{"compound": "LiZnP", "space_group": "F-43m", "method": "LAK", "cell volume [Å³]": 191.6, "number of formula units Z": 4}
{"compound": "cubic HScO2", "space_group": "Pa-3", "method": "PET-OMat-S+D3(BJ) (machine-learned potential)", "cell volume [Å³]": 141.4, "number of atoms in the cell": 16, "volume per atom [Å³]": 8.836}
{"compound": "monoclinic hafnium titanium oxide (HfTi3O8)", "space_group": "Cm", "method": "SevenNet-l3i5+D3(BJ) (machine-learned potential)", "cell volume [Å³]": 304.0, "number of formula units Z": 2}
{"compound": "rhombohedral intermetallic AuSn2", "space_group": "R-3m", "method": "r2SCAN-L", "cell volume (hexagonal axes) [Å³]": 233.4, "number of formula units Z": 3}